Computed values

[r2SCAN] Ga₃PSb₂ [Pmm2, #25]: volume of the conventional unit cell = 308.6 Å³, number of atoms in the cell = 12
[MACE-MPA-0 (machine-learned potential)] Mo₃Ir₂Cu₃ [R32, #155]: volume of the conventional unit cell (hexagonal axes) = 342.5 Å³, number of atoms in the cell = 24
[PBEsol] TiTa₂FeCoGeC₃ [P4mm, #99]: volume of the conventional unit cell = 99.18 Å³, number of formula units Z = 1
[PBEsol] HfNbAsP [P6₃mc, #186]: volume of the conventional unit cell (8 atoms) = 139.7 Å³
[r2SCAN] MnRhCuSn [F-43m, #216]: volume of the conventional unit cell = 241.9 Å³, number of formula units Z = 4
[r2SCAN-L] YZn₂Al₂ [I4/mmm, #139]: volume of the conventional unit cell = 180.2 Å³, number of formula units Z = 2
[LDA] MoReSe4 [P-6m2]: volume of the conventional unit cell = 116.7 Å³, number of formula units Z = 1
[MS0] CoPt7 [Fm-3m] (remark: doubtful: the cell isn't fully relaxed): volume of the conventional unit cell (Z = 4) = 461.6 Å³